Simulation summary

compound & symmetry & functional & remark & result \\
\hline
Cu2MoBr6 & R-3 & DFT-r2SCAN & - & total spin moment 2.00 μB/formula unit \\
Ca2ThSi6 & No. 164 & DFT-r2SCAN & - & magnetic moment 0.00 μB per formula unit \\
KPdF3 & Pm-3m & DFT-r2SCAN & - & net moment per formula unit 0.00 μB \\
NpF3 & No. 176 & DFT-r2SCAN & another spin order may be lower & total spin moment 4.0 μB/formula unit \\
Mn4CuTe8 & No. 216 & HSE03 & another spin order may be lower & total spin moment 13.23 μB/formula unit \\
Sr2MnS4 & No. 139 & WC & another spin order may be lower & net moment 3.19 μB/formula unit \\
awaruite (Ni3Fe) & - & PBEsol+SOC & - & net magnetic moment per f.u. 4.70 Bohr magnetons \\
Tl2Ce2PaS6 & No. 12 & r2SCAN+rVV10 & - & magnetic moment 3.00 μB/formula unit \\
MnAu9Cu2 & P4/mmm & DFT-PBEsol & another spin order may be lower & magnetic moment 4.39 μB per formula unit \\
MnNi3Al4 & No. 166 & DFT-r2SCAN & - & magnetic moment 0.00 μB/formula unit \\
Cs6CoZnCl10 & No. 121 & DFT-PBEsol & another spin order may be lower & total spin moment 3.00 μB per formula unit \\
BaHoNi2O6 & R3 & DFT-r2SCAN & 4f moments left out & net magnetic moment 1.0 μB per formula unit \\
PbThI6 & R-3 & r2SCAN+rVV10 & - & magnetic moment 0.00 μB/formula unit \\
Co2AgSn & No. 123 & DFT-HSE06 & another spin order may be lower & total magnetic moment per formula unit 3.11 μB \\
Ba2TiMnO6 & No. 225 & PBE+U & not the ground state & total spin moment 3.0 μB/formula unit \\
Cr2SeTe & No. 99 & rev-vdW-DF2 & another spin order may be lower & net magnetic moment per f.u. 0.65 Bohr magnetons \\
MgNi3(P2O7)2 & No. 14 & r2SCAN+U & - & net magnetic moment 0.00 μB per formula unit \\
NaMo6S8 & P-1 & DFT-r2SCAN & - & magnetic moment 0.00 μB/formula unit \\
RbVBr3 & No. 194 & DFT-PBEsol & doubtful: the run may have ended in a false, metastable or unconverged electronic or spin state; other calculations of this phase find no net moment & magnetic moment per formula unit 2.40 μB \\
HoAsS & No. 62 & DFT-PBE & 4f moments left out & total spin moment per formula unit 0.00 μB \\
Ba3LaCuAs4 & No. 11 & DFT-r2SCAN & - & net magnetic moment 0.00 μB/formula unit \\
FeSi & No. 216 & DFT (LDA) & another spin order may be lower & net magnetic moment 1.18 μB per formula unit \\
BaAl2As2O7 & No. 8 & DFT-r2SCAN & - & total magnetic moment 0.00 μB per formula unit \\
ZrRu2O5 & No. 62 & DFT-r2SCAN & - & total magnetic moment per formula unit 0.00 μB \\